DFT results

compound, symmetry, theory, result
wurtzite cadmium telluride, -, PBE+D3, volume of the conventional unit cell (Z = 2) 137.8 Å³
cubic Ru3As, "Pm-3n, #223", SevenNet-0 (machine-learned potential), volume of the conventional unit cell (Z = 2) 113.0 Å³
monoclinic NbMoWC3, "Pm, #6", SevenNet-l3i5 (machine-learned potential), volume of the conventional unit cell 64.32 Å³; number of atoms in the cell 6; volume per atom 10.72 Å³
rhombohedral ordered MgZr0.5Ti0.5S3, "R3, #146", GGA-PBE, "volume of the conventional unit cell (hexagonal axes, 30 atoms) 611.1 Å³; volume per atom 20.37 Å³"
ZrCo5Al2, R-3m, MACE-MPA-0 (machine-learned potential), volume of the conventional unit cell (hexagonal axes) 305.7 Å³; number of atoms in the cell 24
La3BiO7, Cmcm, r²SCAN, volume of the conventional unit cell 703.6 Å³; number of atoms in the cell 44
Zn2FeRu(P2O7)2, P-1, r2SCAN+rVV10, volume of the conventional unit cell (Z = 2) 488.8 Å³
Ba2GeO4, P21/m, rigid-ion Morse (force field), volume of the conventional unit cell 255.9 Å³; number of formula units Z 2; volume per atom 18.28 Å³
tetragonal TiHfPb2O6, "P4/mmm, #123", GGA-PBEsol, volume of the conventional unit cell 130.5 Å³; number of formula units Z 1; volume per atom 13.05 Å³
tetragonal Zr2BiCsO6, "P4/mmm, #123", GGA-PBE, volume of the conventional unit cell 148.1 Å³; number of atoms in the cell 10; volume per atom 14.81 Å³
tetragonal RhCo2Si2, "P4/mbm, #127", r²SCAN, volume of the conventional unit cell (Z = 2) 113.4 Å³
orthorhombic CsSCN (cesium thiocyanate), "Pnma, #62", MS2, volume of the conventional unit cell 431.8 Å³; number of formula units Z 4
tetragonal ZnLa2, "I4/mmm, #139", r²SCAN, volume of the conventional unit cell 182.1 Å³; number of atoms in the cell 6
triclinic Cr8CoMg3F48, "P-1, #2", r2SCAN+U+rVV10, volume of the conventional unit cell (Z = 1) 703.8 Å³
tetragonal Sn4Au3Ba2As, "P-4m2, #115", r²SCAN, volume of the conventional unit cell 267.0 Å³; number of formula units Z 1
monoclinic Rh2Nb2B3, "Pc, #7", r²SCAN, volume of the conventional unit cell (56 atoms) 635.6 Å³; volume per atom 11.35 Å³
K2S2O7, Imm2, HSE, volume of the conventional unit cell (22 atoms) 386.3 Å³
monoclinic AgNaKF6, "C2, #5", r²SCAN, volume of the conventional unit cell (Z = 2) 309.8 Å³; volume per atom 17.21 Å³
monoclinic Hg8Cd2Se3S5Te2, "C2, #5", Stillinger-Weber (force field), volume of the conventional unit cell 1098 Å³; number of formula units Z 2
orthorhombic Y2LaSe3, "Immm, #71", r2SCAN+rVV10, volume of the conventional unit cell (Z = 2) 301.3 Å³
tetragonal NiBi2O6, "P42/mnm, #136", r2SCAN+U, volume of the conventional unit cell (Z = 2) 227.0 Å³
alpha-tellurium dioxide, -, r2SCAN+D3, volume of the conventional unit cell 176.2 Å³; number of formula units Z 4
monoclinic NbCuO4, "P21/m, #11", r²SCAN, volume of the conventional unit cell 142.7 Å³; number of atoms in the cell 12
zinc-blende GaAs, F-43m, HSE, volume of the conventional unit cell (Z = 4) 183.5 Å³
cubic TiSnCl6, "Fm-3m, #225", r²SCAN, volume of the conventional unit cell 1084 Å³; number of atoms in the cell 32
monoclinic V5Se2S2, "C2/m, #12", r²SCAN, volume of the conventional unit cell (18 atoms) 267.8 Å³
rhombohedral Ta2C (tantalum hemicarbide), "R-3m, #166", r2SCAN+D3(BJ)+SOC, volume of the conventional unit cell (hexagonal axes) 123.8 Å³; number of atoms in the cell 9; volume per atom 13.75 Å³
monoclinic TiCrO4, "P2/c, #13", r2SCAN+U, volume of the conventional unit cell (12 atoms) 118.0 Å³; volume per atom 9.830 Å³
hexagonal BaCsCO3F, "P-6m2, #187", r²SCAN, volume of the conventional unit cell (Z = 1) 138.7 Å³
hexagonal Zn3Cs2N2Se, "P6/mmm, #191", PET-OMAD-S+D3(BJ) (machine-learned potential), volume of the conventional unit cell (8 atoms) 216.7 Å³
monoclinic Y6As2P3Te, "C2/m, #12", MACE-MPA-0 (machine-learned potential), volume of the conventional unit cell (Z = 2) 587.8 Å³
hexagonal SiGe, "P63/mmc, #194", r²SCAN, volume of the conventional unit cell 71.49 Å³; number of formula units Z 2